Calculated properties

mBEEF predicts that Sc$_{4}$Po$_{3}$Te in No. 221 has a ΔH$_{f}$ of -0.83 eV atom⁻¹. DFT (r2SCAN) gives ZrNb$_{2}$B$_{6}$ in No. 191 a distance between nearest boron atoms of 1.78 angstrom, a NN Nb–B separation of 2.47 angstrom and a NN Zr–B separation of 2.49 angstrom. r²SCAN with HSE06 band edges predicts that Mg on In's site in Ag2ScInO4 in P-3m1 (in equilibrium with the phases into which the crystal would decompose) (remark: further charges may be stable) has a formation energy at the VBM for charge state -1 of 1.40 eV. DFT (r2SCAN) predicts that Ag$_{2}$CuAsO$_{4}$ in No. 1 has a 4d orbital population per Ag atom (occupied states) of 9.9, a VBM-referenced center of mass of the occupied Ag 4d partial DOS of -2.94 eV, a 3d orbital population per Cu atom (occupied states) of 9.6, a VBM-referenced center of mass of the occupied Cu 3d partial DOS of -1.18 eV, a 4s orbital population per As atom (occupied states) of 0.6 and a VBM-referenced center of mass of the occupied As 4s partial DOS of -10.38 eV.